Formula & Space group & Method & Remark & Longitudinal sound velocity vL [km s⁻¹] & Speed of sound (transverse waves) [km s⁻¹] & Average speed of sound [km s⁻¹] & Characteristic Debye temperature Θ [K] & Amorphous limit of the lattice thermal conductivity [W m-1 K-1] \\
\hline
Pd3ZrMg2 & P-3m1 & r2SCAN & metallic, and in good metals electrons carry most of the heat & 4.60 & 2.04 & 2.31 & 268 & 0.73 \\